DFT results

[r²SCAN] tetragonal CoPt3 [P4/mmm]: volume of the unit cell (4 atoms) = 57.28 Å³
[SOGGA] monoclinic Ge4Lu3Sc [Cm]: volume of the unit cell (Z = 2) = 317.6 Å³
[PET-OMAD-S (machine-learned potential)] orthorhombic GePdPtSi [Pmn21]: volume of the unit cell (Z = 2) = 122.6 Å³, volume per atom = 15.32 Å³
[r²SCAN] CdHg4Te5 [I-4m2]: volume of the unit cell (20 atoms) = 709.7 Å³
[r²SCAN] cubic BeCoH6Li [F-43m]: volume of the unit cell = 205.6 Å³, number of formula units Z = 4
[HSE] rhombohedral BaO3Sb [R-3]: volume of the unit cell (hexagonal axes, Z = 6) = 455.1 Å³
[r²SCAN] Ti3VMo4Pd4 [Amm2]: volume of the unit cell (24 atoms) = 365.9 Å³
[r2SCAN+rVV10] KNiGe [P4/nmm]: volume of the unit cell = 134.9 Å³, number of atoms in the cell = 6
[r2SCAN+D3(BJ)] Hf2S3Se [P-3m1]: volume of the unit cell = 277.6 Å³, number of formula units Z = 2
[PET-OMAD-S (machine-learned potential)] Pb2Sn2S3Se [Cm]: volume of the unit cell = 405.1 Å³, number of formula units Z = 2, volume per atom = 25.32 Å³
[WC] trigonal O8SiSrV2 [P-3]: volume of the unit cell (Z = 1) = 160.1 Å³
[TM] monoclinic FeV10 [C2/m]: volume of the unit cell = 283.7 Å³, number of formula units Z = 2, volume per atom = 12.90 Å³
[GGA-PBEsol] Ag4Sn2Se5 [R-3m]: volume of the unit cell (hexagonal axes) = 802.6 Å³, number of atoms in the cell = 33, volume per atom = 24.32 Å³
[PET-OMat-S (machine-learned potential)] monoclinic SSe3Sn2 [C2] (remark: doubtful: it relaxed to a cell whose proportions differ from the given one's by over 8%): volume of the unit cell = 804.8 Å³, number of formula units Z = 4, volume per atom = 33.53 Å³
[SevenNet-0 (machine-learned potential)] rhombohedral PdPt2Sb2 [R-3m]: volume of the unit cell (hexagonal axes) = 306.7 Å³, number of formula units Z = 3
[r2SCAN+D3(BJ)] orthorhombic CNa [Immm]: volume of the unit cell = 137.6 Å³, number of formula units Z = 4, volume per atom = 17.20 Å³
[GGA-PBEsol] tetragonal BiCu3 [I4/mmm]: volume of the unit cell (8 atoms) = 123.1 Å³
[HSE] monoclinic C4HfMo2N2Ti3 [C2]: volume of the unit cell = 245.9 Å³, number of formula units Z = 2, volume per atom = 10.24 Å³
[r2SCAN0] monoclinic CLi2O3 [Cc]: volume of the unit cell (Z = 4) = 218.2 Å³
[GGA-PBEsol] Na2ScGaS4 [I-4]: volume of the unit cell = 388.4 Å³, number of formula units Z = 2, volume per atom = 24.27 Å³
[GGA-PBEsol] hexagonal CNi3 [P6322]: volume of the unit cell (Z = 2) = 75.63 Å³
[r²SCAN] monoclinic Al2S5Zn2 [C2]: volume of the unit cell (36 atoms) = 741.6 Å³
[PBE+D3(BJ)] cubic CsSnBr3 [Pm-3m]: volume of the unit cell = 198.2 Å³, number of atoms in the cell = 5, volume per atom = 39.64 Å³
[r²SCAN] monoclinic Ag3CdPt6 [Pm]: volume of the unit cell = 160.1 Å³, number of formula units Z = 1
[MACE-MPA-0 (machine-learned potential)] Heusler-type Mn3Si: volume of the unit cell = 174.1 Å³, number of formula units Z = 4
[MACE-MPA-0 (machine-learned potential)] orthorhombic MoSi4Ti2W [Pmm2] (remark: doubtful: it relaxed to a cell whose proportions differ from the given one's by over 8%): volume of the unit cell = 115.3 Å³, number of formula units Z = 1
[r2SCAN+rVV10] RaVSeS2 [Amm2]: volume of the unit cell = 478.4 Å³, number of atoms in the cell = 20
[PET-OMAD-S (machine-learned potential)] Ta6GeSi [Pm-3]: volume of the unit cell = 131.9 Å³, number of formula units Z = 1
[GGA-PBE] orthorhombic Ag3Mg [Imm2]: volume of the unit cell (8 atoms) = 145.0 Å³
[r²SCAN] monoclinic Ba7CaSr4 [C2/m]: volume of the unit cell = 1458 Å³, number of formula units Z = 2
[r²SCAN] LaAcO3 [P3m1]: volume of the unit cell (Z = 1) = 87.00 Å³
[PBE+D3(BJ)] trigonal Hg2MgO5Sn [P3m1]: volume of the unit cell (Z = 1) = 125.3 Å³